Task: estimate the r2SCAN with HSE06 band edges result for Zr_Tm in perovskite LaTmO3.
Answer: zero phonon line (hole capture at charge 0) 5.26 eV, relaxation energy (hole capture at charge 0) 0.96 eV, mean phonon energy (hole capture at charge 0) 63 meV, lower bound on the Huang Rhys factor (hole capture at charge 0) 15.4, classical barrier to nonradiative capture (hole capture at charge 0) 4.78 eV and emission peak if radiative (hole capture at charge 0) 4.29 eV

Q: What does r2SCAN with HSE06 band edges give for Sb on Te's site in Mg3TeO6 [R-3] (site 3a at 0 0 0) (remark: further charges may be stable)?
A: The zero phonon line (electron capture at charge 0) is 3.59 eV, the relaxation energy (electron capture at charge 0) is 1.40 eV, the mean phonon energy (electron capture at charge 0) is 62 meV, the lower bound on the Huang Rhys factor (electron capture at charge 0) is 22.7, the classical barrier to nonradiative capture (electron capture at charge 0) is 0.85 eV and the emission peak if radiative (electron capture at charge 0) is 2.19 eV.

Q: What does r2SCAN with HSE06 band edges give for Zr_Sc in thortveitite (Sc2Si2O7) [C2/m, monoclinic] (remark: further charges may be stable)?
A: The zero phonon line (hole capture at charge 0) is 5.32 eV, the relaxation energy (hole capture at charge 0) is 0.85 eV, the mean phonon energy (hole capture at charge 0) is 88 meV, the lower bound on the Huang Rhys factor (hole capture at charge 0) is 9.6, the classical barrier to nonradiative capture (hole capture at charge 0) is 5.90 eV and the emission peak if radiative (hole capture at charge 0) is 4.47 eV.

Q: What does r2SCAN+rVV10 with HSE06 band edges give for Sb_Ga in cubic GaSb?
A: The zero phonon line (electron capture at charge +2) is 0.63 eV, the relaxation energy (electron capture at charge +2) is 0.13 eV, the mean phonon energy (electron capture at charge +2) is 19 meV, the lower bound on the Huang Rhys factor (electron capture at charge +2) is 6.8, the classical barrier to nonradiative capture (electron capture at charge +2) is 0.49 eV and the emission peak if radiative (electron capture at charge +2) is 0.50 eV.